## MgZnSn2As4 (I-4)
a learned potential, quasi-harmonic to first order, on a structure that the potential relaxed and DFT didn't results
orientationally averaged coefficient of linear thermal expansion α at room temperature from a machine-learned interatomic potential: 5.0 ppm/K
mean linear thermal expansion coefficient from 300 to 1000 K predicted by a machine-learning potential: 5.5 ppm/K
average Grüneisen parameter at room temperature from a machine-learning potential: 0.61
(∂P/∂T)_V at room temperature from a machine-learned interatomic potential: 0.90 MPa/K
α_a(300 K) from a machine-learned interatomic potential: 5.6 ppm/K
linear thermal expansivity parallel to b at room temperature (machine-learned force field): 5.6 ppm/K

## Cu4Mn13Al11Te32 (P-4)
a learned potential, quasi-harmonic to first order, on a structure that the potential relaxed and DFT didn't results
orientationally averaged coefficient of linear thermal expansion α at room temperature from a machine-learned interatomic potential: 5.8 ppm/K
mean linear thermal expansion coefficient from 300 to 1000 K predicted by a machine-learning potential: 6.3 ppm/K
average Grüneisen parameter at room temperature from a machine-learning potential: 0.54
(∂P/∂T)_V at room temperature from a machine-learned interatomic potential: 0.70 MPa/K
α_a(300 K) from a machine-learned interatomic potential: 8.0 ppm/K
linear thermal expansivity parallel to b at room temperature (machine-learned force field): 8.0 ppm/K